Simulation summary

Calculations on monoclinic La16Ga8AsN23 in P2, #3 with r²SCAN+rVV10 yield a cell volume (Z = 1) of 768.5 Å³.
With PET-OMat-S (machine-learned potential), we obtain for monoclinic Si2GeC in Cm, #8 a cell volume V of 245.9 Å³, a number of formula units Z of 4 and a volume per atom of 15.37 Å³.
Calculations on Y2Al25N27 in P3m1 with r2SCAN yield a unit cell volume (Z = 1) of 582.1 Å³.
With PET-OMAD-S (machine-learned potential), we obtain for tetragonal CuGa3Sb2Te2 in P-4m2, #115 a unit cell volume (Z = 1) of 221.9 Å³ and a volume per atom of 27.73 Å³.
With r2SCAN, we obtain for hexagonal magnesium boron nitride in P6_3/mmc, #194 a volume of the unit cell of 174.7 Å³ and a number of formula units Z of 2.
Calculations on famatinite Cu3SbS4 in I-42m, #121 with LDA yield a cell volume V of 297.8 Å³ and a number of atoms in the cell of 16.
With r²SCAN+SOC, we obtain for delafossite PdCoO2 a unit cell volume (hexagonal axes, 12 atoms) of 122.8 Å³ and a volume per atom of 10.23 Å³.
Calculations on orthorhombic InGaNSb in P222_1, #17 with PBE yield a unit cell volume (Z = 2) of 179.7 Å³.
Calculations on orthorhombic Cd4AsSe2I in Ama2, #40 with r2SCAN yield a cell volume of 998.8 Å³ and a number of formula units Z of 4.
With PET-OMAD-S (machine-learned potential), we obtain for CaTe in P63/mmc a unit cell volume of 154.4 Å³ and a number of formula units Z of 2.
Calculations on full-Heusler VFe2Al with PET-OMAD-S (machine-learned potential) yield a volume of the conventional unit cell of 179.4 Å³ and a number of formula units Z of 4.
With r²SCAN+U, we obtain for trigonal TiW3O8 in P3m1, #156 a conventional cell volume (12 atoms) of 130.8 Å³.
With HSE06, we obtain for orthorhombic La3Cd4 in Immm, #71 a unit-cell volume of 410.1 Å³ and a number of atoms in the cell of 14.
Calculations on triclinic BiMg2Se3F in P1, #1 with r²SCAN+rVV10 yield a volume of the conventional unit cell (Z = 10) of 1513 Å³.
Calculations on Pt2CoAl3 in P4/mmm with r2SCAN yield a unit cell volume (6 atoms) of 79.93 Å³.
Calculations on orthorhombic ordered W0.75Mo0.25Se2 in Pmm2, #25 with rev-vdW-DF2 yield a cell volume V (12 atoms) of 247.1 Å³.
Calculations on triclinic Li2ZrV2O5 in P-1, #2 with r2SCAN yield a unit cell volume (20 atoms) of 192.4 Å³ and a volume per atom of 9.620 Å³.
Calculations on rhombohedral Ca3La2 in R-3m, #166 with HISS yield a unit cell volume (hexagonal axes) of 642.4 Å³ and a number of atoms in the cell of 15.
Calculations on IrVO5 in Pnma with r²SCAN+U yield a volume of the unit cell of 428.1 Å³ and a number of atoms in the cell of 28.
Calculations on rhombohedral Hf2AsP in R3m, #160 with r2SCAN yield a volume of the conventional unit cell (hexagonal axes) of 225.0 Å³ and a number of formula units Z of 3.
Calculations on cubic MoNi7 in Fm-3m, #225 with TM (remark: doubtful) yield a cell volume V of 352.9 Å³ and a number of formula units Z of 4.
Calculations on KLaHf2O6 in Imm2 with SevenNet-0 (machine-learned potential) yield a conventional cell volume of 277.3 Å³, a number of formula units Z of 2 and a volume per atom of 13.86 Å³.
Calculations on rhombohedral Zr26SnO54 in R-3m, #166 with r2SCAN yield a unit cell volume (hexagonal axes, 243 atoms) of 2688 Å³.
With PET-OMat-S (machine-learned potential), we obtain for trigonal K2AgCoCl6 in P-3m1, #164 a unit-cell volume of 281.2 Å³ and a number of atoms in the cell of 10.
With MACE-MPA-0 (machine-learned potential), we obtain for Ca4Mg4Sn3Ge in I4mm a unit cell volume of 635.6 Å³ and a number of atoms in the cell of 24.
With GFN1-xTB (tight binding), we obtain for orthorhombic Al3GaP2AsSb in Pmm2, #25 a cell volume V of 181.1 Å³ and a number of formula units Z of 1.
Calculations on L12 Pt3Sn with r²SCAN+SOC yield a cell volume V of 65.14 Å³ and a number of formula units Z of 1.
With r2SCAN, we obtain for tetragonal Y5Ir4Cu in P4/mmm, #123 a unit cell volume of 201.7 Å³ and a number of atoms in the cell of 10.
Calculations on UVMoO6 in Cm with PBEsol yield a cell volume V (Z = 2) of 222.9 Å³.
With PBE, we obtain for Pb4SnSeTe4 in R3m a conventional cell volume (hexagonal axes) of 1014 Å³ and a number of atoms in the cell of 30.
Calculations on monoclinic Cu2Nb4O11 in Cc, #9 with r²SCAN+U yield a cell volume (68 atoms) of 843.2 Å³.
With PBE, we obtain for tetragonal NbSb5O6 in I4/mmm, #139 a volume of the unit cell of 421.4 Å³ and a number of atoms in the cell of 24.